DFT results

Formula & Symmetry & Method & Result \\
\hline
TaSe₂ & No. 194 & r²SCAN+rVV10 & theoretical E_g (monolayer) 0.31 eV; theoretical minimum direct band gap of the monolayer 0.38 eV; theoretical single-layer band gap including spin-orbit interaction 0.16 eV \\
NaY(IO₃)₄ & No. 9 & hybrid DFT (HSE06) & theoretical E_g (monolayer) 4.71 eV \\
Nb₂PdSe₆ & No. 12 & r²SCAN+rVV10 & theoretical E_g (monolayer) 0.00 eV \\
HfP₂O₆F₂ & No. 164 & hybrid DFT (HSE06) & theoretical E_g (monolayer) 6.82 eV \\